DFT results

Ta3V4 (I4/mmm) / MACE-MPA-0 (machine-learned potential) / formation energy: 0.03 eV atom⁻¹
Zr2VPtN (P4/mmm) / r²SCAN / zirconium electric field gradient (V_zz): -11.4 ×10²¹ V/m² / η_Q(Zr): 0.14 / modulus of the zirconium nuclear quadrupole coupling e²Qq/h: 48.6 MHz / highest pure quadrupole resonance frequency of zirconium: 14.5 MHz / vanadium electric field gradient (V_zz): -10.4 ×10²¹ V/m² / η_Q(V): 0.00
L12 Pt3Ge / rev-vdW-DF2 / DOS near E_F (about ±0.2 eV): 0.401 states/eV per atom / Fermi velocity averaged over the Fermi surface: 3.156 10⁵ m/s
Sr3FeScO6 (R-3c) / r²SCAN+U / elastic tensor component C11: 209 GPa / elastic tensor component C12: 76.7 GPa / elastic tensor component C13: 47.7 GPa / elastic tensor component C33: 301 GPa / elastic tensor component C44: 54.3 GPa / elastic tensor component C14: 7.9 GPa
Cu2HgSiTe2Se2 (C2) / r²SCAN+SOC (remark: The undoped crystal's own electrons and holes change the coefficient by 10 μV/K or more up to 10¹⁹ per cm³ at 600 K and up to 10²⁰ at 900 K, and the second set's often at heavier doping and lower temperature too. Those values, of which some even have their sign reversed, hang on the gap, and on giving electrons and holes the same relaxation time. r2SCAN usually makes a gap too narrow. HSE06 gives these bands a gap of 0.76 eV) / intrinsic conductivity per relaxation time σ/τ at 300 K along the least conductive axis: 0.013 ×10¹⁸ per Ω m s / intrinsic conductivity per relaxation time σ/τ at 600 K along the least conductive axis: 0.26 ×10¹⁸ per Ω m s / intrinsic conductivity per relaxation time σ/τ at 900 K along the least conductive axis: 0.98 ×10¹⁸ per Ω m s
MnWO4 (P2/c) / r²SCAN+U / net spin moment: 0.00 μB per atom
Ac3ScP2N6 (P-3m1) / r²SCAN / average Bader charge of Sc: 1.94 e / average Bader charge of Ac: 2.06 e / average Bader charge of P: 2.03 e / average Bader charge of N: -2.03 e
Nb3Ge (P42/n) / r²SCAN / density of electronic states at ε_F: 0.60 per eV per atom
BiCoPdO6 (P-31c) / r²SCAN+U / mean Bader atomic volume of bismuth: 13.8 Å^3 / mean Bader atomic volume of cobalt: 6.9 Å^3 / mean Bader atomic volume of palladium: 10.4 Å^3 / mean Bader atomic volume of oxygen: 11.2 Å^3
Zn2TaMoO6 (P2_1/m) / r²SCAN+U and HSE06 / highest LO frequency of the IR-active modes: 746 cm^-1
Cu2ZnSiTe4 (I-4) / MS0 / cell volume per atom: 26.0 Å³/atom
NbMo2Ni (R-3m) / PET-OMat-S (machine-learned potential) / elastic constant C11: 178.4 GPa / elastic constant C12: 311.1 GPa / elastic constant C13: 104.4 GPa / elastic constant C33: 361.4 GPa / elastic constant C44: -25.70 GPa